Calculations on Ca<sub>2</sub>P<sub>2</sub>S<sub>6</sub> in P2<sub>1</sub>/c with DFT-r2SCAN yield a shear modulus of 20 GPa and a Young's modulus of 51 GPa.